Simulation summary

crystal, theory, density [g/cc], energy relative to competing phases [meV/atom], experiment
3R-copper aluminum dioxide, r²SCAN, 5.12, -25, "density = 5.104 g/cm³ (rhombohedral, X-ray)"